First-principles data

| Compound | Space group | Case | Theory | Result |
|---|---|---|---|---|
| Br4 Nb1 | #12 | - | HSE06 + SOC | thermopower S (undoped, best-conducting direction, 900 K) -1035 uV/K; intrinsic Seebeck coefficient along the second most conductive axis at 900 K -443 uV/K; S (undoped, third-best conducting axis, 900 K) -832 uV/K |
| ordered Ga0.25Al0.75P | #215 | start: r²SCAN, carriers: electrons | G₀W₀@r2SCAN | minimum eigenvalue of the G0W0 electron effective mass tensor 0.43 m0; G₀W₀ conduction-band effective mass in the heavy-mass direction 0.43 m0; assured m*_DOS,e (G₀W₀) 1.05 m0; G0W0 Fermi surface complexity factor for electrons 3.8; assured Nv*K* for electrons from one-shot GW 3.8 |
| Ir1 Mn1 O4 | #65 | - | r2SCAN+U | 450 nm reflectance 39 %; 550 nm reflectance 38 %; 633 nm reflectance 33 %; 650 nm reflectance 33 % |
| Co13 Ga3 | #38 | - | DFT (r2SCAN) | formation energy from the elements -0.02 eV per atom |
| layered double perovskite BaLaCo2O6 | - | - | r2SCAN+U | shear modulus G 85.7 GPa; elastic modulus 220 GPa; Poisson's ratio 0.28; crystallographic density Dx 6.80 g cm⁻³; bulk modulus 169 GPa; A^U 0.07 |
| (100)-oriented Ca1 Pd2 Sn1 surface | #33 | d_slab = 3.7 Å | DFT-PBEsol | theoretical electronic band gap 0.00 eV |
| La2 O4 Se1 Si1 | #57 | temperature: 300 K | DFT (r2SCAN) | lattice thermal conductivity κL of an individual 100 nm crystallite along the a axis 1.6 W/(m K); lattice thermal conductivity κL of an individual 100 nm crystallite along the b axis 2.0 W/(m K); c-axis κph within one 100 nm crystallite 1.6 W/(m K) |
| Al3 Au1 Sn2 Y3 | #189 | - | DFT (r2SCAN) | Vzz at the Y nucleus -0.84 ×10²¹ V/m²; Vzz at the Al nucleus 0.98 ×10²¹ V/m²; asymmetry parameter of the electric field gradient at Al 0.54; size of the Al NMR quadrupolar coupling CQ 3.47 MHz; max. NQR freq. (Al) 0.990 MHz |
| Cd1 Cu2 S3 Se1 Si1 | #31 | temperature: 600, bands: hse06, carriers: electrons, doping: 19 | AMSET without the carriers' screening of phonons (r2SCAN's bands fitted to HSE06's, with spin-orbit coupling) | AMSET-calculated electron mobility μe at 600 K 92 cm² V⁻¹ s⁻¹; electron drift mobility along the second-best axis at T = 600 K from AMSET 94 cm² V⁻¹ s⁻¹; ratio of POP to total scattering rate for electrons in the pristine crystal at T = 600 K 93 %; intrinsic electron–polar-phonon scattering rate at 600 K 73.5 per ps; μe (n = 10¹⁹ cm⁻³, 600 K, AMSET) 70 cm² V⁻¹ s⁻¹; electrical conductivity σ calculated with AMSET for 10¹⁹ cm⁻³ electron doping at 600 K 112 S/cm |
| C3H8MnN2O6 | #33 | - | r2SCAN+U+rVV10 | largest on-site spin moment (sphere-integrated) 4.28 μB; mean spin splitting ⟨ΔEs⟩ of the filled bands (topmost 1 eV) 0.002 eV; splitting between spin-up and spin-down bands averaged over the bottom 1 eV of empty states 0.009 eV; total energy of the lowest non-AM ordering minus that of the lowest AM ordering 0.5 meV per magnetic atom |
| (103)-oriented Ni2 P2 Y1 surface | #139 | - | RPBE | adsorption energy of atomic hydrogen at the GGA-RPBE level 0.17 eV; adsorption energy of atomic nitrogen at the GGA-RPBE level -0.21 eV; DFT-RPBE ΔΔE_ads(H − N) 0.387 eV |
| NaLiNpBr6 | P-31c | - | r2SCAN+rVV10 | theoretical minimum direct energy gap 1.70 eV; theoretical energy gap including spin-orbit interaction 1.52 eV |